r²SCAN predicts that La₂FeRuSi₂ (#115) has an average iron spin moment with its induced spin polarisation included of 0.80 μ_B. r²SCAN predicts that SrCa2IrO6 (P21/c) has an average iridium spin moment with its induced spin polarisation included of 2.89 μ_B. r²SCAN predicts that Sr₂YCu₂AlO₇ (#46) has an average copper spin moment with its induced spin polarisation included of 0.63 μ_B. r²SCAN gives BiInRuO₆ (#163) an average ruthenium spin moment with its induced spin polarisation included of 2.07 μ_B. r²SCAN predicts that CuCrZrS₄ (#74) has an average chromium spin moment with its induced spin polarisation included of 3 μ_B. r²SCAN+U gives YCrTaO₆ (#163) an average chromium spin moment with its induced spin polarisation included of 2 μ_B. r²SCAN+U predicts that GdV(PO₄)₂ (#5) has an average gadolinium spin moment with its induced spin polarisation included of 7 μ_B and an average vanadium spin moment with its induced spin polarisation included of 2 μ_B. r²SCAN predicts that YTiAu4 (P4/mmm) has an average titanium spin moment with its induced spin polarisation included of 0.73 μ_B. r²SCAN+U gives MgFeScO₄ (#74) an average iron spin moment with its induced spin polarisation included of 5 μ_B. r²SCAN+U gives Bi2FeSnO6 (P21/c) an average iron spin moment with its induced spin polarisation included of 4 μ_B. r²SCAN predicts that FrMnAs (#129) has an average manganese spin moment with its induced spin polarisation included of 4.65 μ_B. r²SCAN gives Ag₂ZnF₆ (#14) an average silver spin moment with its induced spin polarisation included of 1 μ_B.